## tetragonal Ag2ZnSiO4 [I-4, no. 82]
HSE06 results
net moment: 0.00 μB/formula unit